Computed values

Task: estimate the DFT (r2SCAN) result for Pd5GaSi (space group P4/mmm).
Answer: worst-axis ρ0λ 15.4 ×10⁻¹⁶ Ω m²

Q: What does r²SCAN+rVV10 give for Sc4CBr4Cl (space group C2/m)?
A: The worst-axis ρ0λ is 239 ×10⁻¹⁶ Ω m².

Task: estimate the r²SCAN+rVV10 result for Y4BCl5 (space group C2/m).
Answer: worst-axis ρ0λ 188 ×10⁻¹⁶ Ω m²

Task: estimate the DFT (r2SCAN) result for La2Ir3AgAs4 (space group P-4m2).
Answer: worst-axis ρ0λ 35.6 ×10⁻¹⁶ Ω m²